Simulation summary

formula  space group  case  functional  remark  result
MoMgSrBaO6  #216  pressurized to 10 GPa  PBEsol  -  V/N 12 Å³/atom
B2 CoGa  Pm-3m  Ca substituting for Co, 1 in 16  PBEsol  -  average DOS within approximately ±0.4 eV of the Fermi level 0.552 states/eV per atom; spin polarization near the Fermi level 7.14 %; net magnetic moment of the simulation cell (spin only) 2.574 μ_B; maximum local spin moment 0.341 μ_B
Ni5PtCo  #160  -  OFR2  -  magnetic moment 0.8 μB/atom
La6RhSe3S2  C2/m  -  r²SCAN+rVV10  -  free-carrier plasma frequency 2.34 eV; √⟨v_F²⟩ 3.23 ×10⁵ m/s; ρ0λ product 32.2 ×10⁻¹⁶ Ω m²; lowest plasma frequency ωp 1.95 eV; maximum plasma energy ħω_p 2.83 eV; ρλ along the most favorable axis 24.3 ×10⁻¹⁶ Ω m²
MnOHCl (101)  #62  Cl-terminated, with Cl beneath, from the bulk band edges  r²SCAN+U+rVV10  -  valence band maximum below the vacuum level 6.7 eV
Cd4MgS4Te  #160  ε_[0001] = -1.2%, uniaxial  MACE-MPA-0 (machine-learned potential)  -  strain energy 0.638 meV atom⁻¹; uniaxial stress (tension positive) -0.611 GPa
cubic antiperovskite Mg3NSb  -  -  PBEsol  -  compression modulus 84 GPa
HfFe5  F-43m  at 5 GPa  HISS  -  average DOS within approximately ±0.2 eV of the Fermi level 0.166 states/eV per atom; spin polarization near the Fermi level 35.38 %; maximum local spin moment 3.176 μ_B
RuMoGe  #187  -  r2SCAN  -  modulus of rigidity (G) 98.3 GPa; elastic modulus 261 GPa; Poisson's ratio σ 0.33; ρ 10.3 g/cm³; bulk modulus of elasticity 249 GPa; AU 0.93
Cu2YLiP2 (10-10)  #164  3.4 Å slab  r2SCAN  -  surface energy γ 1.6 J/m²
Sn2PdNiLa  #129  -  r2SCAN  -  elastic stiffness constant C11 157 GPa; elastic stiffness constant C12 52.6 GPa; elastic stiffness constant C13 88.6 GPa; elastic stiffness constant C33 138 GPa; elastic stiffness constant C44 30.2 GPa; elastic stiffness constant C66 31.9 GPa
Ca3In2Se6O18  #167  -  r2SCAN  -  n(In 5s) per atom summed over filled states 0.5; In 5s-band center vs. VBM (occupied states) -5.66 eV; n(In 5p) per atom summed over filled states 0.8; In 5p-band center vs. VBM (occupied states) -4.19 eV; n(Se 4p) per atom summed over filled states 2.1; Se 4p-band center vs. VBM (occupied states) -4.72 eV
Al2CS  P-4m2  -  r2SCAN  -  minimum Al–C interatomic distance 1.97 Å; minimum Al–S interatomic distance 2.35 Å
C4H6CdClN3O3S  #2  -  r²SCAN+rVV10  -  unsigned quadrupole coupling constant (QCC) of Cl 12.4 MHz; Cl NQR frequency ν_NQR (highest line) 6.42 MHz
RhInO3 perovskite  -  -  r2SCAN  has imaginary modes  frequency of the most unstable phonon mode -79 1/cm; max. phonon frequency 691 1/cm; ωLO,max at Γ 691 1/cm
Ni2P  Fm-3m  -  r2SCAN  -  DOS at the Fermi level 0.76 per eV per atom
C32H20Cl4F6N4NiS2  #2  -  r²SCAN+rVV10  -  E_above_hull 405 meV atom⁻¹; cohesive energy of the solid 4.99 eV per atom; ρ 1.70 g/cm³
V2Re7  P-3m1  -  MS0  -  average DOS within approximately ±0.2 eV of the Fermi level 0.777 states/eV per atom
CrOCl  -  nanosheet, uniaxial strain εyy = -1%, y in-plane and ⊥ shortest lattice vector  r2SCAN  -  magnetic moment 1.0 μB/atom
InNi9Ge2  #123  -  r2SCAN  -  compression modulus 198 GPa
PdYB4  #139  -  r2SCAN  -  Im ε_inter at ħω = 0.5 eV 57; Im ε_inter at ħω = 0.75 eV 40; Im ε_inter at ħω = 1 eV 26; Im ε_inter at ħω = 1.25 eV 21; Im ε_inter at ħω = 1.5 eV 24; Im ε_inter at ħω = 2 eV 16
SnScYSe4  #160  -  r²SCAN+rVV10  -  computed band gap 1.3 eV
δ-Al3Pd2  -  -  LDA  -  ΔEf -0.8 eV per atom
Zn4MgS5  #82  -  HSE06  -  computed band gap 3.6 eV